Calculated properties

With r²SCAN, we obtain for Sc5Co4Pb (P4/mmm) (remark: doubtful) a conventional cell volume (10 atoms) of 174.2 Å³.
Calculations on NaAg₃HfTe₄ (P-43m, #215) with r2SCAN+rVV10 yield a unit cell volume of 286.6 Å³ and a number of atoms in the cell of 9.
With EAM (force field), we obtain for CoAl12 (Im-3) a unit cell volume of 428.5 Å³ and a number of formula units Z of 2.
Calculations on Na₂SiTeO₆ (R3, #146) with SevenNet-0 (machine-learned potential) yield a cell volume (hexagonal axes, Z = 3) of 356.9 Å³.